First-principles data

Q: What does PET-OMAD-S (machine-learned potential) give for HfNi2P2 [P-3m1, #164]?
A: The lowest Γ-point phonon frequency excluding acoustic modes (imaginary reported as negative) is 142.8 cm-1, the linear CTE α_avg (300 K) is 7.924 ×10⁻⁶ K⁻¹, the macroscopic Grüneisen parameter at 300 K is 1.572, the heat capacity at 300 K under constant pressure is 110.50 J/(mol K) and the S at 298.15 K is 134.20 J/(mol K).